| crystal | space group | method | cell volume per atom [Å3/atom] |
|---|---|---|---|
| Mn₃SiC | Cmcm | r²SCAN | 10.9 |